Calculated properties

MgZn2Se3 (#119) by HSE06@PBE -> theoretical direct gap E_g,dir 2.670 eV
ScAl2N3 (#156), +3% uniaxial strain along [0001], other dimensions held by PBE0 -> theoretical direct gap E_g,dir 5.034 eV